Calculated properties

r²SCAN gives 1T-chromium diselenide a net moment per formula unit of 2.31 μB. r2SCAN+U gives BaCoPtO4 (P-1, triclinic) (remark: the magnetic order is undecided) a net moment per formula unit of 0.00 μB. r²SCAN gives dititanium nitride (P-3m1, trigonal) a net moment per formula unit of 0.4 μB. r2SCAN+U predicts that MgMnP2O7 (P-1, triclinic) has a net moment per formula unit of 0.00 μB. r2SCAN+rVV10 predicts that BiAlB2S6 (P1) has a net moment per formula unit of 0.00 μB. r²SCAN gives Sr2CoAl2O7 (P-421m) a net moment per formula unit of 0.00 μB. r²SCAN gives Zr3Ga5 (Cmcm) a net moment per formula unit of 0.00 μB. r2SCAN+rVV10 gives CuTi4Se8 (F-43m) (remark: the magnetic order is undecided) a net moment per formula unit of 0.55 μB. r²SCAN predicts that SRO (P21/m, monoclinic) has a net moment per formula unit of 0.00 μB. LDA+U predicts that MgMnTeO6 (P312, trigonal) (remark: not the ground state) has a net moment per formula unit of 3.00 μB. r²SCAN predicts that CuAlSnS4 (Cmcm, orthorhombic) has a net moment per formula unit of 0.00 μB. r²SCAN predicts that NbPS (Immm, orthorhombic) has a net moment per formula unit of 0.00 μB. r2SCAN+rVV10 gives Sr4IrPt3 (P63/mmc) a net moment per formula unit of 0.00 μB. r2SCAN+U predicts that Mn3SiO4F2 (Pnma, orthorhombic) has a net moment per formula unit of 0.00 μB. r²SCAN gives vanadium diphosphide (I4/mcm, tetragonal) a net moment per formula unit of 0.00 μB. r²SCAN gives Fe2Pt2PdNi2 (C2/m, monoclinic) a net moment per formula unit of 8.75 μB. optB86b-vdW gives cristobalite-type phosphorus oxynitride (I212121, orthorhombic) a net moment per formula unit of 0.00 μB. LDA predicts that TiIrCoCu (Pmmm, orthorhombic) (remark: another spin order may be lower) has a net moment per formula unit of 0.61 μB. r²SCAN predicts that Ni2CoSn (F-43m, cubic) (remark: another spin order may be lower) has a net moment per formula unit of 2.15 μB. r2SCAN+U predicts that Cs6V2Br5F7 (P4/mmm, tetragonal) (remark: the magnetic order is undecided) has a net moment per formula unit of 4.0 μB. r2SCAN+rVV10 gives manganese(II) sulfide (P63/mmc, hexagonal) a net moment per formula unit of 0.00 μB. rev-vdW-DF2 gives 3R-CaGe2 (R-3m) a net moment per formula unit of 0.00 μB. HSEsol gives Sb4BO6(BO3) (P21) a net moment per formula unit of 0.00 μB. HSE06 gives β-cadmium oxalate a net moment per formula unit of 0.00 μB. r²SCAN predicts that MnGaSi (I4/mmm, tetragonal) has a net moment per formula unit of 2.27 μB. r2SCAN+rVV10 gives Y3HgInBr12 (C2) a net moment per formula unit of 0.00 μB. HSE06+D3 predicts that tetragonal FeTe (P4/nmm) (remark: D3 may have made this false; in its own antiferromagnetic order) has a net moment per formula unit of 0.00 μB. r²SCAN gives CaMg4PbGe2 (P4/mmm, tetragonal) a net moment per formula unit of 0.00 μB. r²SCAN gives K2CuNbO3Te (P4/nmm, tetragonal) a net moment per formula unit of 0.00 μB. r2SCAN+U gives MnRhO4 (P21/c, monoclinic) a net moment per formula unit of 2.00 μB. HSE06 predicts that AgSeCN (R3m, rhombohedral) has a net moment per formula unit of 0.00 μB. rev-vdW-DF2 predicts that MnFe2Co (R-3m) (remark: another spin order may be lower) has a net moment per formula unit of 9.29 μB.